Computed values

[r²SCAN] monoclinic C1 O1 Zr2 (110) (C2/c, No. 15), ZrO-terminated, with O beneath: outer atoms move out from slab middle (Zr) = -0.16 Å, outer atoms move out from slab middle (O) = -0.28 Å
[r²SCAN] monoclinic Bi2 O5 Sr2 (100) (P2_1/m, No. 11), O-terminated, with Bi beneath: outer atoms move out from slab middle (O) = -0.16 Å
[r²SCAN] marcasite-type NiSb2 (100), terminated by half a layer of Ni, with Sb beneath: outer atoms move out from slab middle (Ni) = -0.64 Å
[r2SCAN+U] monoclinic La2NiMnO6 (10-1), O-terminated, with O and O beneath: outer atoms move out from slab middle (O) = -0.29 Å